r2SCAN gives SrPt2B2C (I4/mmm) a Fermi-level density of states g(EF) in the presence of SOC of 0.15 per eV per atom.
r2SCAN+rVV10 shifted to the HSE06 gap predicts that Cu1 Sc1 Sr1 Te3 (Cmcm) has a n(0) of 3.05, an electronic dielectric constant of 9.30, a RI at 589 nm of 3.81, a long-wavelength birefringence of 0.172, a birefringence at 589 nm of 0.771 and a lowest photon energy with direct absorption coefficient α_dir ≥ 1 μm⁻¹ of 1.25 eV.
r2SCAN+rVV10 and r2SCAN predicts that CsCu3S2 (P-3m1) has a Fröhlich polaron constant α of conduction electrons of 1.13, a binding energy of the electron polaron of 16 meV, an electron effective mass including polaronic renormalisation of 0.55 m0, a Frohlich coupling strength for holes of 1.47, an E_bind of the hole polaron of 21 meV and a m_pol (holes) of 1.1 m0.
r2SCAN, at 300 K with vibrations predicts that Ni7 Y2 (R-3m) has a V(300 K) from r2SCAN with phonon contributions of 13.97 A^3/atom.
r2SCAN predicts that Ce1 Ga1 H1 Ir1 (P4/nmm) has a Js of 0.16 T and a spin polarisation at the Fermi level of 60 %.
r2SCAN+rVV10 gives Ag3 Ba1 Sb2 (P-3m1) a formation enthalpy of -0.40 eV per atom.
r2SCAN+rVV10 gives Al1 In2 Se4 (I-42m) an In 5s projected DOS at the Fermi level (states/eV per In atom) of 0.46, an In 5p projected DOS at the Fermi level (states/eV per In atom) of 0.17, an Al 3p projected DOS at the Fermi level (states/eV per Al atom) of 0.048 and a Se 4p projected DOS at the Fermi level (states/eV per Se atom) of 0.21.
r2SCAN+U gives Np1 O12 Rb2 U3 (C2/m) a total magnetic moment per atom of 0.06 μ_B/atom.
r2SCAN with HSE06 band edges gives a dysprosium-for-tin substitution in thoreaulite (SnTa2O6) (at the defect's most favorable μ limit) (remark: further charges may be stable) a formation energy (EF = Eg/2) of 1.03 eV.
r2SCAN predicts that B3 Ba3 F5 O9 Sr4 (P63mc) has a formation enthalpy of -3.43 eV per atom.
r2SCAN+U gives Cr2 H3 Li4 O16 P4 (P1) a convex hull distance ΔE_hull of 43 meV atom⁻¹ and a theoretical density of 2.92 g cm⁻³.
LDA gives CrC (Fm-3m) (remark: doubtful) a volume of 8.1 A^3/atom.